DFT-r2SCAN predicts that CaZrF<sub>6</sub> (calcium hexafluorozirconate) in P4<sub>2</sub>/m, no. 84 has a static ε<sub>r</sub> of 17.